With r2SCAN+U, we obtain for Li2FeTcO6 (#148) a unit cell volume (hexagonal axes) of 294.0 Å³, a number of atoms in the cell of 30 and a volume per atom of 9.800 Å³.

Calculations on Zr2Ti2Se3S5 (#8) with HSE06+D3(BJ) yield a unit cell volume of 493.0 Å³ and a number of formula units Z of 2.

With hybrid DFT (HSE06), we obtain for CoMnCr4Se8 (F-43m) (remark: not the ground state) a unit cell volume (Z = 4) of 1196 Å³ and a volume per atom of 21.36 Å³.

With r2SCANh, we obtain for GaPO4 (C2221) a unit cell volume (24 atoms) of 336.2 Å³.

With MACE-MPA-0 (machine-learned potential), we obtain for M'-YTaO4 (#13) a unit cell volume of 152.8 Å³ and a number of atoms in the cell of 12.

Calculations on MgGaAl (Imma) with DFT (r2SCAN) yield a unit cell volume of 218.1 Å³ and a number of formula units Z of 4.

With DFT (r2SCAN), we obtain for Mn12Zn4CN3 (#123) a unit cell volume of 248.0 Å³, a number of formula units Z of 1 and a volume per atom of 12.40 Å³.

Calculations on Be2Ge2Sb3P (#5) with HSEsol yield a unit cell volume (16 atoms) of 359.7 Å³ and a volume per atom of 22.48 Å³.

Calculations on BaFeF4 (#36) with PBE0 yield a unit cell volume of 372.5 Å³, a number of formula units Z of 4 and a volume per atom of 15.52 Å³.

With DFT-PBEsol, we obtain for wurtzite ZnTe a unit cell volume of 111.6 Å³ and a number of formula units Z of 2.

With SevenNet-l3i5 (machine-learned potential), we obtain for osarsite (OsAsS) a unit cell volume of 200.8 Å³ and a number of formula units Z of 4.

With DFT (r2SCAN), we obtain for Sc5C3N (#186) a unit cell volume of 280.2 Å³ and a number of formula units Z of 2.